First-principles data

Formula & Space group & Method & Remark & Result \\
\hline
La$_{6}$Rh$_{3}$Au & P2$_{1}$/m & r²SCAN & - & magnetic moment 0.00 μB per formula unit \\
MgScN & P3m1 & r²SCAN & - & net magnetic moment 0.00 μB per formula unit \\
MgSb2Te4 & R-3m & vdW-DF-cx & - & net moment per formula unit 0.00 μB \\
Zn2InGaO5 & P63/mmc & r²SCAN & - & magnetic moment per formula unit 0.00 μB \\
ZrTaONS2 & P21 & r²SCAN & - & total magnetization 0.00 μB per formula unit \\
KBaTeF & P4/nmm & r2SCAN+rVV10 & - & total magnetic moment 0.00 μB/formula unit \\
Zr$_{5}$Co$_{2}$Bi & I4/mcm & r²SCAN & - & magnetic moment 0.00 μB per formula unit \\
IrAl2BiO8 & Cmmm & DFT-LDA & another spin order may be lower & magnetic moment 0.59 μB/formula unit \\
SrCoS$_{2}$O$_{8}$ & C2/m & PBEsol+SOC & another spin order may be lower & net magnetic moment 3.00 μB per formula unit \\
In$_{3}$Te$_{2}$Se$_{2}$ & C2/m & r2SCAN+rVV10 & - & magnetic moment per formula unit 0.00 μB \\
CsAgCl$_{2}$ & Cmcm & r2SCAN+rVV10 & - & net magnetic moment 0.00 μB per formula unit \\
Na$_{7}$Lu$_{8}$AuS$_{16}$ & P2 & r²SCAN & - & net moment 0.00 μB/formula unit \\
Heusler Co2FeGe & Fm-3m & HSE & - & net moment per formula unit 6.0 μB \\
Ir$_{2}$Sb & Fd$\bar{3}$m & GGA-PBE & - & magnetic moment 0.00 μB/formula unit \\
Pd3Pt3In2Ge & P-62m & r²SCAN & - & total magnetic moment 0.00 μB/formula unit \\
Cu2VTe2 & R-3m & r2SCAN+rVV10 & - & net magnetisation per formula unit 0.00 Bohr magnetons \\
ScGaO2(OH)2 & Pm & r²SCAN & - & total magnetization 0.00 μB per formula unit \\
ZrTiCl4 & P-6m2 & r2SCAN+D4 & - & net magnetic moment 0.00 μB per formula unit \\
MgTi$_{3}$Mn$_{2}$Pd$_{2}$ & P4/mmm & r2SCAN+rVV10 & - & total spin moment per formula unit 0.00 μB \\
Na$_{2}$NiFeO$_{4}$ & I$\bar{4}$ & r2SCAN+U & - & total magnetic moment 2.0 μB per formula unit \\
VGe3 & Pm-3n & SCAN & another spin order may be lower & total magnetic moment per formula unit 2.01 μB \\
Zn$_{4}$Se$_{3}$Cl$_{2}$ & Pmn2$_{1}$ & r2SCAN+rVV10 & - & magnetic moment 0.00 μB/formula unit \\
Ti$_{2}$NiPd$_{9}$ & P4/mmm & r²SCAN & - & magnetic moment per formula unit 0.00 μB \\
Zr$_{2}$BSe$_{2}$ & P$\bar{3}$m1 & r2SCAN+rVV10 & - & total magnetic moment 0.00 μB/formula unit \\